Calculations on B-V2O5 in C2/c with r²SCAN yield an electronic permittivity by r2SCAN of 8.09. Experiment gives V2O5 (Pmmn) an electronic permittivity of 4. With r²SCAN, we obtain for ordered Cs₀.₆Rb₀.₄Br₀.₄Cl₀.₆ in #139 an electronic permittivity by r2SCAN of 2.77.